Simulation summary

tetragonal magnesium hydride (at 600 K) was studied in r²SCAN, where its lattice thermal conductivity equals 15 W/(m K), its isotopically pure lattice thermal conductivity equals 16 W/(m K), its lattice thermal conductivity in 100 nm grains equals 12 W/(m K), its lattice thermal diffusivity equals 5.0 mm²/s, its isochoric heat capacity equals 3.04 MJ/(m³ K) and its heat capacity weighted anharmonic linewidth percent of frequency equals 4.4. α-yttrium fluorosulfide [P4/nmm] (at 300 K) was studied in r²SCAN, where its lattice thermal conductivity (a) equals 5.9 W/(m K), its lattice thermal conductivity (b) equals 5.9 W/(m K) and its lattice thermal conductivity (c) equals 4.5 W/(m K). Sr2Mn2O4Se [Pnma] (at 300 K) was studied in r²SCAN, where its lattice thermal conductivity equals 3.1 W/(m K), its isotopically pure lattice thermal conductivity equals 3.2 W/(m K), its lattice thermal conductivity in 100 nm grains equals 2.3 W/(m K), its lattice thermal diffusivity equals 1.6 mm²/s, its isochoric heat capacity equals 2.00 MJ/(m³ K) and its heat capacity weighted anharmonic linewidth percent of frequency equals 1.6. ScPSe4 [C2/m] (at 300 K) was studied in r2SCAN+rVV10, where its lattice thermal conductivity equals 1.8 W/(m K), its isotopically pure lattice thermal conductivity equals 1.9 W/(m K), its lattice thermal conductivity in 100 nm grains equals 1.4 W/(m K), its lattice thermal diffusivity equals 1.2 mm²/s, its isochoric heat capacity equals 1.47 MJ/(m³ K) and its heat capacity weighted anharmonic linewidth percent of frequency equals 1.6. Mo2SeS3 [P-6m2] (at 300 K) was studied in r2SCAN+rVV10, where its lattice thermal conductivity equals 56 W/(m K), its isotopically pure lattice thermal conductivity equals 65 W/(m K), its lattice thermal conductivity in 100 nm grains equals 23 W/(m K), its lattice thermal diffusivity equals 29 mm²/s, its isochoric heat capacity equals 1.90 MJ/(m³ K) and its heat capacity weighted anharmonic linewidth percent of frequency equals 0.22. Within r²SCAN, TiPN3 [Amm2] (at 600 K) is found to have a lattice thermal conductivity (a) of 14 W/(m K), a lattice thermal conductivity (b) of 9.6 W/(m K) and a lattice thermal conductivity (c) of 4.8 W/(m K). Within r2SCAN+rVV10, BaCu2SnSeS3 [P1] (at 300 K) is found to have a lattice thermal conductivity (a) of 1.2 W/(m K), a lattice thermal conductivity (b) of 0.94 W/(m K) and a lattice thermal conductivity (c) of 1.5 W/(m K). Within r2SCAN+rVV10, CsSr2Cl5 [Immm] (at 300 K) is found to have a lattice thermal conductivity (a) of 1.0 W/(m K), a lattice thermal conductivity (b) of 1.2 W/(m K) and a lattice thermal conductivity (c) of 0.88 W/(m K). Within r²SCAN, NaNbO2 [P63/mmc] (at 300 K) is found to have a lattice thermal conductivity (a) of 42 W/(m K), a lattice thermal conductivity (b) of 42 W/(m K) and a lattice thermal conductivity (c) of 8.7 W/(m K). RbNdS2 [R-3m] (at 300 K) was studied in r2SCAN+rVV10, where its lattice thermal conductivity (a) equals 4.4 W/(m K), its lattice thermal conductivity (b) equals 4.4 W/(m K) and its lattice thermal conductivity (c) equals 2.6 W/(m K). Within r²SCAN, Sr2GdRuO6 [P21/c] (at 300 K) is found to have a lattice thermal conductivity of 3.0 W/(m K), an isotopically pure lattice thermal conductivity of 3.0 W/(m K), a lattice thermal conductivity in 100 nm grains of 2.3 W/(m K), a lattice thermal diffusivity of 1.2 mm²/s, an isochoric heat capacity of 2.45 MJ/(m³ K) and a heat capacity weighted anharmonic linewidth percent of frequency of 3.0. Within r2SCAN+U, NiZrTeO6 [P-31c] (at 300 K) is found to have a lattice thermal conductivity (a) of 4.6 W/(m K), a lattice thermal conductivity (b) of 4.6 W/(m K) and a lattice thermal conductivity (c) of 4.0 W/(m K).